When rock-salt yttrium antimonide (Fm-3m) is calculated with SCAN, the unit cell volume (8 atoms) is 235.9 Å³.
We ran r2SCAN+SOC on BiInTi6 (P-6m2) and found that its unit cell volume (Z = 1) is 145.8 Å³.
We ran PET-OMat-S (machine-learned potential) on PdAu (P-6m2) and found that its unit cell volume is 33.28 Å³ and its number of formula units Z is 1.
We ran WC on In2GaN2Sb (P3m1) and found that its unit cell volume is 113.5 Å³ and its number of atoms in the cell is 6.
We ran PBEsol on Al2Au2YSr (Pmn21) and found that its unit cell volume is 258.6 Å³, its number of atoms in the cell is 12 and its volume per atom is 21.55 Å³.
We ran LDA on Pd2USi2 (I4/mmm) and found that its unit cell volume is 161.0 Å³ and its number of atoms in the cell is 10.
When Tl2WO4 (thallium tungstate) (I-42m) is calculated with MACE-MPA-0 (machine-learned potential), the unit cell volume (14 atoms) is 399.0 Å³.
When B2 GaRu (Pm-3m) is calculated with r2SCAN+D4, the unit cell volume is 26.74 Å³ and the number of formula units Z is 1.